formula & symmetry & system & theory & remark & result \\
\hline
Cs2PbO3 & Cmcm & n-type conduction & HSE06 + spin-orbit coupling & - & maximum power factor divided by relaxation time at 300 K 2.8 ×10¹⁰ W/(m K² s); maximum power factor divided by relaxation time at 600 K 7.5 ×10¹⁰ W/(m K² s); maximum power factor divided by relaxation time at 900 K 13 ×10¹⁰ W/(m K² s) \\
CaNiF6 & R-3 & n-type conduction & r2SCAN+U + spin-orbit coupling & The electrons are so heavy that they may hop rather than move in bands, which the calculation assumes & maximum power factor divided by relaxation time at 300 K 15 ×10¹⁰ W/(m K² s); maximum power factor divided by relaxation time at 600 K 12 ×10¹⁰ W/(m K² s); maximum power factor divided by relaxation time at 900 K 8.6 ×10¹⁰ W/(m K² s) \\
BaSn & Cmcm & n-type conduction & r2SCAN + spin-orbit coupling & The undoped crystal's own electrons and holes change the coefficient by 10 μV/K or more up to 10²¹ per cm³ at 300 K, up to 10²¹ at 600 K and up to 10²¹ at 900 K, and the second set's often at heavier doping and lower temperature too. Those values hang on the overlap, and on giving electrons and holes the same relaxation time. r2SCAN can close a real gap. HSE06 gives these bands no gap & maximum power factor divided by relaxation time at 300 K 1.8 ×10¹⁰ W/(m K² s); maximum power factor divided by relaxation time at 600 K 8.8 ×10¹⁰ W/(m K² s); maximum power factor divided by relaxation time at 900 K 15 ×10¹⁰ W/(m K² s) \\
Cu2CdSiTeS3 & Cm & electrons & HSE06 + spin-orbit coupling & - & (PF/τ)_max (300 K, abs(S) ≥ 100 μV/K) 1.8 ×10¹⁰ W/(m K² s); (PF/τ)_max (600 K, abs(S) ≥ 100 μV/K) 6.4 ×10¹⁰ W/(m K² s); (PF/τ)_max (900 K, abs(S) ≥ 100 μV/K) 19 ×10¹⁰ W/(m K² s) \\